{"compound": "lithium silver iodide LiAgI2", "space_group": "I-42d, no. 122", "method": "r²SCAN+rVV10", "total moment μ_tot [μB per formula unit]": 0.00}
{"compound": "CoCu2GeAs3", "space_group": "P4/nmm, no. 129", "method": "r²SCAN+rVV10", "total spin moment [μB/formula unit]": 0.00}
{"compound": "Re3S3SeTe2", "space_group": "Cm", "method": "sX-LDA", "remark": "doubtful; another spin order may be lower", "magnetic moment [μB per formula unit]": 1.01}
{"compound": "lithium zinc phosphide LiZnP", "space_group": "F-43m, no. 216", "method": "r²SCAN+rVV10", "magnetic moment per formula unit [μB]": 0.00}
{"compound": "La-Mg-Pd compound LaMg4Pd", "space_group": "Cmcm, no. 63", "method": "r²SCAN", "total magnetic moment [μB per formula unit]": 0.00}
{"compound": "magnesium cadmium oxide Mg4CdO5", "space_group": "R-3m, no. 166", "method": "HSE06", "total moment μ_tot [μB per formula unit]": 0.00}
{"compound": "titanium indium aluminum nitride Ti3InAl4N8", "space_group": "P3m1, no. 156", "method": "r²SCAN", "remark": "another spin order may be lower", "net magnetisation per formula unit [μ_B]": 3.00}
{"compound": "Pd-Ni compound Pd7Ni3", "space_group": "C2/m, no. 12", "method": "PBEsol", "total spin moment per formula unit [μB]": 4.45}
{"compound": "lanthanum nickel antimonide LaNi5Sb3", "space_group": "Cmcm, no. 63", "method": "PBEsol", "total spin moment [μB/formula unit]": 0.00}
{"compound": "U-Pt-Sn compound UPtSn", "space_group": "P-62m, no. 189", "method": "optB86b-vdW", "remark": "other calculations of this phase find no net moment", "magnetic moment per formula unit [μB]": 2.61}
{"compound": "ZnCo2Se4", "space_group": "C2/m", "method": "r²SCAN", "magnetic moment per formula unit [μB]": 0.00}
{"compound": "holmium thallium sulfide HoTlS2", "space_group": "R-3m, no. 166", "method": "PBEsol+U", "remark": "not the ground state", "magnetic moment [μB/formula unit]": 3.84}
{"compound": "Mn-Ir-Al compound MnIr3Al4", "space_group": "Pmmm, no. 47", "method": "r²SCAN", "magnetic moment per formula unit [μB]": 2.84}
{"compound": "manganese silicide Mn3Si", "space_group": "Fm-3m, no. 225", "method": "r²SCANh", "total spin moment [μB per formula unit]": 3.21}
{"compound": "nickel iridium silicide Ni2IrSi", "space_group": "P4/mmm, no. 123", "method": "r²SCAN", "magnetic moment per formula unit [μB]": 0.82}
{"compound": "La-Ag-Al compound LaAg2Al3", "space_group": "P6/mmm, no. 191", "method": "PBE", "total moment μ_tot [μB per formula unit]": 0.00}
{"compound": "Co2Pd7", "space_group": "P-31m", "method": "SCAN+rVV10", "remark": "another spin order may be lower", "total magnetic moment [μB/formula unit]": 6.47}
{"compound": "Co-Pt-Cu compound CoPt2Cu", "space_group": "P2/m, no. 10", "method": "PBEsol", "remark": "another spin order may be lower", "total magnetic moment per formula unit [μB]": 2.22}
{"compound": "Tb-Ni-Al compound TbNiAl", "space_group": "P-62m, no. 189", "method": "r²SCAN", "remark": "4f moments left out", "magnetic moment [μB per formula unit]": 0.00}
{"compound": "Ti3B4C", "space_group": "R-3m, no. 166", "method": "r²SCAN", "total moment μ_tot [μB per formula unit]": 0.00}
{"compound": "bismuth titanium ruthenium oxide BiTiRuO6", "space_group": "P312, no. 149", "method": "r²SCAN", "magnetic moment [μB/formula unit]": 0.00}
{"compound": "strontium magnesium iridium oxide Sr3MgIrO6", "space_group": "R-3c, no. 167", "method": "r²SCAN", "remark": "the magnetic order is undecided", "net moment [μB/formula unit]": 1.00}
{"compound": "lithium thallium antimonide Li3Tl5Sb", "space_group": "P63/mcm, no. 193", "method": "r²SCAN", "total magnetic moment [μB/formula unit]": 0.00}
{"compound": "Sc2SiTe", "space_group": "I41/amd, no. 141", "method": "r²SCAN+rVV10", "magnetic moment per formula unit [μB]": 0.00}